DFT results

r2SCAN + spin-orbit coupling predicts that holes in SrO2 in Pnma has a thermoelectric power at 300 K and a carrier density of 1e+18 cm⁻³ of 682 μV/K, a thermoelectric power at 300 K and a carrier density of 1e+19 cm⁻³ of 484 μV/K, a thermoelectric power at 300 K and a carrier density of 1e+20 cm⁻³ of 296 μV/K and a thermoelectric power at 300 K and a carrier density of 1e+21 cm⁻³ of 146 μV/K. r2SCAN + spin-orbit coupling predicts that electrons as charge carriers in CaLa₂S₂F₄ in I4/mmm has a thermoelectric power at 300 K and a carrier density of 1e+18 cm⁻³ of -455 μV/K, a thermoelectric power at 300 K and a carrier density of 1e+19 cm⁻³ of -261 μV/K and a thermoelectric power at 300 K and a carrier density of 1e+20 cm⁻³ of -99 μV/K. HSE06 + spin-orbit coupling gives electrons as charge carriers in lanthanum oxynitrate in Pcca (remark: The electrons are so heavy that they may hop rather than move in bands, which the calculation assumes) a thermoelectric power at 300 K and a carrier density of 1e+18 cm⁻³ of -768 μV/K, a thermoelectric power at 300 K and a carrier density of 1e+19 cm⁻³ of -569 μV/K, a thermoelectric power at 300 K and a carrier density of 1e+20 cm⁻³ of -371 μV/K and a thermoelectric power at 300 K and a carrier density of 1e+21 cm⁻³ of -172 μV/K. r2SCAN + spin-orbit coupling predicts that holes in ScSbSe3 in P21/m (remark: The undoped crystal's own electrons and holes change the coefficient by 10 μV/K or more up to 10¹⁸ per cm³ at 900 K, and the second set's often at heavier doping and lower temperature too. Those values hang on the gap, and on giving electrons and holes the same relaxation time. r2SCAN usually makes a gap too narrow. HSE06 gives these bands a gap of 1.08 eV) has a thermoelectric power at 300 K and a carrier density of 1e+18 cm⁻³ of 435 μV/K, a thermoelectric power at 300 K and a carrier density of 1e+19 cm⁻³ of 240 μV/K, a thermoelectric power at 300 K and a carrier density of 1e+20 cm⁻³ of 80 μV/K and a thermoelectric power at 300 K and a carrier density of 1e+21 cm⁻³ of 19 μV/K. HSE06 + spin-orbit coupling gives electrons as charge carriers in mercury(II) hydroxide nitrate in P2₁/c a thermoelectric power at 300 K and a carrier density of 1e+18 cm⁻³ of -445 μV/K, a thermoelectric power at 300 K and a carrier density of 1e+19 cm⁻³ of -251 μV/K, a thermoelectric power at 300 K and a carrier density of 1e+20 cm⁻³ of -91 μV/K and a thermoelectric power at 300 K and a carrier density of 1e+21 cm⁻³ of -23 μV/K. HSE06 + spin-orbit coupling predicts that electrons in CaY2F8 in Fmm2 has a thermoelectric power at 300 K and a carrier density of 1e+18 cm⁻³ of -430 μV/K, a thermoelectric power at 300 K and a carrier density of 1e+19 cm⁻³ of -238 μV/K and a thermoelectric power at 300 K and a carrier density of 1e+20 cm⁻³ of -82 μV/K. r2SCAN + spin-orbit coupling predicts that p-type transport in cadmium selenide in Fm-3m (remark: The undoped crystal's own electrons and holes change the coefficient by 10 μV/K or more up to 10²⁰ per cm³ at 300 K, up to 10²¹ at 600 K and up to 10²¹ at 900 K, and the second set's often at heavier doping and lower temperature too. Those values hang on the overlap, and on giving electrons and holes the same relaxation time. r2SCAN can close a real gap. HSE06 gives these bands a gap of 0.27 eV) has a thermoelectric power at 300 K and a carrier density of 1e+18 cm⁻³ of 28 μV/K, a thermoelectric power at 300 K and a carrier density of 1e+19 cm⁻³ of 53 μV/K, a thermoelectric power at 300 K and a carrier density of 1e+20 cm⁻³ of 190 μV/K and a thermoelectric power at 300 K and a carrier density of 1e+21 cm⁻³ of 132 μV/K. r2SCAN + spin-orbit coupling predicts that electrons as charge carriers in Y₃AgO₆ in P-1 (remark: The undoped crystal's own electrons and holes change the coefficient by 10 μV/K or more up to 10¹⁸ per cm³ at 900 K, and the second set's often at heavier doping and lower temperature too. Those values hang on the gap, and on giving electrons and holes the same relaxation time. r2SCAN usually makes a gap too narrow. HSE06 gives these bands a gap of 2.47 eV) has a thermoelectric power at 300 K and a carrier density of 1e+18 cm⁻³ of -590 μV/K, a thermoelectric power at 300 K and a carrier density of 1e+19 cm⁻³ of -393 μV/K, a thermoelectric power at 300 K and a carrier density of 1e+20 cm⁻³ of -204 μV/K and a thermoelectric power at 300 K and a carrier density of 1e+21 cm⁻³ of -68 μV/K.